Simulation summary

crystal	symmetry	theory	calculated band gap in one spin channel [eV]
La4Ni3FeO12	P-1	hybrid DFT (HSE06)	3.83
PbMn4S8	R-3m	hybrid DFT (HSE06)	2.24